Computed values

- PdInSn (Cmmm, no. 65): HSE06 hybrid DFT unit cell volume 257.6 Å³, number of atoms in the cell 12, volume per atom 21.47 Å³